First-principles data

With r²SCAN+U+rVV10, we obtain for CsNiRuBr6 [P312, #149] an energy above the hull (EAH) of 70 meV/atom and a crystal density of 4.27 g cm⁻³.

Calculations on Rb2Sr2NpO6 [C2/m, #12] with r²SCAN+U yield an energy above the hull (EAH) of 15 meV/atom and a crystal density of 5.12 g cm⁻³.

Calculations on KBa4Sb3O [I4/mcm, #140] with r²SCAN+rVV10 yield an energy above the hull (EAH) of 0.0 meV/atom, a cohesive energy of 3.92 eV atom⁻¹, a crystal density of 4.98 g cm⁻³ and a ΔH_f (incl. SOC) of -1.584 eV atom⁻¹.

With r²SCAN+U, we obtain for Ba3Np2PuO9 [P-3m1, #164] an energy above the hull (EAH) of 44 meV/atom and a crystal density of 8.09 g cm⁻³.

With r²SCAN+rVV10, we obtain for BaZn2Sb2 [Pnma, #62] an energy above the hull (EAH) of 0.0 meV/atom, a cohesive energy of 2.90 eV atom⁻¹, a crystal density of 6.21 g cm⁻³ and a ΔH_f (incl. SOC) of -0.667 eV atom⁻¹.

Calculations on CsCuPS3 [P21/c, #14] with r²SCAN+rVV10 yield an energy above the hull (EAH) of 0.0 meV/atom, a cohesive energy of 3.73 eV atom⁻¹ and a crystal density of 3.58 g cm⁻³.

Calculations on RbNaWS4 [P21/m, #11] with r²SCAN+rVV10 yield an energy above the hull (EAH) of 3 meV/atom, a cohesive energy of 4.30 eV atom⁻¹, a crystal density of 3.63 g cm⁻³ and a ΔH_f (incl. SOC) of -1.058 eV atom⁻¹.

Calculations on Ba2SeICl [P3m1, #156] with r²SCAN+rVV10 yield an energy above the hull (EAH) of 127 meV/atom, a cohesive energy of 4.38 eV atom⁻¹, a crystal density of 4.38 g cm⁻³ and a ΔH_f (incl. SOC) of -2.396 eV atom⁻¹.

With r²SCAN+U, we obtain for CeMn2Ge4O12 [P4/nbm, #125] an energy above the hull (EAH) of 0.0 meV/atom and a crystal density of 5.08 g cm⁻³.

With r²SCAN+rVV10, we obtain for SrBi2Se4 [Cmcm, #63] an energy above the hull (EAH) of 34 meV/atom, a cohesive energy of 3.52 eV atom⁻¹, a crystal density of 6.66 g cm⁻³ and a ΔH_f (incl. SOC) of -0.883 eV atom⁻¹.

Calculations on Ag3TcCl7 [Cm, #8] with r²SCAN+rVV10 yield an energy above the hull (EAH) of 59 meV/atom, a cohesive energy of 3.11 eV atom⁻¹ and a crystal density of 4.38 g cm⁻³.

With r²SCAN+rVV10, we obtain for U2H2IBr3 [P3m1, #156] an energy above the hull (EAH) of 0.0 meV/atom, a cohesive energy of 4.11 eV atom⁻¹ and a crystal density of 6.99 g cm⁻³.

With r²SCAN+rVV10, we obtain for Rb4TlSbCl12 [P4/mmm] an energy above the hull (EAH) of 0.0 meV/atom, a cohesive energy of 2.97 eV atom⁻¹, a crystal density of 3.55 g cm⁻³ and a ΔH_f (incl. SOC) of -1.623 eV atom⁻¹.

With r2SCAN, we obtain for tribarium silicate [P-43m, #215] an energy above the hull (EAH) of 89 meV/atom, a cohesive energy of 5.84 eV atom⁻¹ and a crystal density of 5.22 g cm⁻³.

With r2SCAN, we obtain for GeO2 [Pna21] an energy above the hull (EAH) of 73 meV/atom, a cohesive energy of 4.93 eV atom⁻¹ and a crystal density of 3.76 g cm⁻³. In the lab, GeO2 (amorphous, vitreous) shows a density of 3.637 g/cm³ (298 K). In the lab, GeO2 (tetragonal, P42/mnm) shows a cohesive energy of 4.9919 eV per atom (0 K).

With r²SCAN+rVV10, we obtain for WMo2Se6 [P-6m2, #187] an energy above the hull (EAH) of 9 meV/atom, a cohesive energy of 4.77 eV atom⁻¹, a crystal density of 7.36 g cm⁻³ and a ΔH_f (incl. SOC) of -0.689 eV atom⁻¹.